Calculated properties

OFR2 predicts that CsSrH2F in P4/mmm has a unit cell volume of 108.8 Å³ and a number of formula units Z of 1.

SevenNet-l3i5 (machine-learned potential) predicts that NaLa2RuO6 in C2/m (remark: not the ground state) has a cell volume (Z = 2) of 274.8 Å³.

PBE predicts that TaCu in P4/mmm has a unit cell volume (Z = 1) of 30.29 Å³.

r2SCAN gives LaYPS in I41md a unit-cell volume of 390.7 Å³, a number of atoms in the cell of 16 and a volume per atom of 24.42 Å³.

HSE06 predicts that rock-salt VN in Fm-3m has a conventional cell volume of 67.22 Å³ and a number of formula units Z of 4.

PBE gives SmTiFe11 in Imm2 a volume of the conventional unit cell (26 atoms) of 341.9 Å³.

PET-MAD-S 1.6 (machine-learned potential) predicts that ordered K4Sb2.5P0.5 in Cm has a volume of the conventional unit cell (28 atoms) of 1071 Å³.

r2SCAN gives LaZr2 in Cmcm a unit cell volume (12 atoms) of 332.6 Å³.